First-principles data

Crystal & Space group & System & Theory & Remark & Result & experiment \\
\hline
YGe2 & Cm & - & r2SCAN & - & elastic constant (C44) 39.4 GPa; elastic constant (C55) 28.2 GPa; elastic constant (C66) 69.6 GPa; elastic constant (C15) -1.8 GPa; elastic constant (C25) 2.6 GPa; elastic constant (C35) 2.5 GPa & - \\
As4S3 & P21/m & - & r2SCAN+rVV10 & - & shear modulus 6 GPa; Young's modulus 16 GPa & - \\
PNF2 & Cmc21 & O on N's site & r2SCAN+rVV10 with HSE06 band edges & further charges may be stable & transition level above valence band (+1/-1) 3.85 eV; transition level below conduction band (+1/-1) 3.81 eV & - \\
(10-10)-oriented MoMg$_2$B$_6$ surface & P6/mmm & outermost layer MgB$_2$, subsurface MoB$_2$ & r2SCAN & - & work function 4.2 eV & - \\
(112)-oriented CuAcSb$_2$ surface & P4/nmm & - & r2SCAN+rVV10 & - & work function 4.0 eV & - \\
Ca$_2$Sr & P4/nmm & - & r2SCAN & - & mean Bader basin volume (Sr) 43.2 Å³; mean Bader basin volume (Ca) 49.5 Å³ & - \\
rock-salt yttrium monosulphide & Fm-3m & - & r2SCAN & - & lattice constant a 5.524 Å; density 4.768 g/cm³; mean distance to the nearest neighbour 2.762 Å; shortest distance from Y to another atom 2.762 Å & a = 5.496 Å (cubic), density 4.83 g/cm³ \\
Sn$_3$HgSbP & P2$_1$/m & - & r2SCAN+rVV10 & - & volume 27 Å³ per atom & - \\